Calculated properties

formula, space group, functional, result
Ge₄SeSn₂Te₅, C2/m, SevenNet-0 (machine-learned potential), unit-cell volume (24 atoms) 681.8 Å³; volume per atom 28.41 Å³
copper(II) sulfide (CuS), Fm3̄m, rev-vdW-DF2, unit-cell volume 115.2 Å³; number of atoms in the cell 8; volume per atom 14.41 Å³
Co₃PbZn₂, P3̄m1, GGA-PBEsol, unit-cell volume (Z = 1) 77.48 Å³; volume per atom 12.91 Å³
sodium superoxide (NaO₂), Immm, r²SCAN, unit-cell volume 76.62 Å³; number of atoms in the cell 6
C₅PbSi₄, I4̄, GGA-PBEsol, unit-cell volume (Z = 2) 230.7 Å³
Ti2V2Si3Pd, Pm, r²SCAN, unit-cell volume (Z = 1) 116.6 Å³
F₆HgSr₂, Immm, r2SCAN+D3(BJ)-ATM, unit-cell volume (18 atoms) 277.3 Å³
ZrGeSi, F222, GGA-PBEsol, unit-cell volume 405.8 Å³; number of atoms in the cell 24